Q: What does r²SCAN+U give for perovskite HoCrO$_{3}$ (evaluated at temperature T = 600 K)?
A: The κ$_{ph}$ is 4.4 W/(m·K), the isotopically pure lattice thermal conductivity is 4.4 W/(m·K), the κ$_{lat}$ (grain size 100 nm) is 3.1 W/(m·K), the phonon thermal diffusivity is 1.2 mm²/s, the isochoric heat capacity Cv is 3.55 MJ/(m³ K) and the anharmonic phonon linewidth as a percentage of phonon frequency (weighted by heat capacity) is 3.2.

Q: What does DFT (r2SCAN) give for RaZnAm$_{2}$O$_{5}$ (I4/mcm)?
A: The valence-band effective DOS at room temperature is 8.1e+19 cm⁻³, the E(VB) − E(VB−1) in the spin channel of the valence-band maximum is 0.01 eV and the depth of the opposite-spin valence-band top below the VBM is 1.90 eV.